When K<sub>4</sub>Fe<sub>2</sub>O<sub>5</sub> (P2<sub>1</sub>/c, #14) is calculated with r2SCAN+U, the average Bader volume of K is 19.4 Å^3, the average Bader volume of Fe is 10.1 Å^3 and the average Bader volume of O is 17.2 Å^3.